Simulation summary

* C10H10Cl6N2Pt (space group Ibam): r2SCAN+rVV10 field gradient Vzz (N) 1.57 ×10²¹ V/m², field gradient's asymmetry (N) 0.57, quadrupole coupling size (N) 0.774 MHz, highest NQR line (N) 0.692 MHz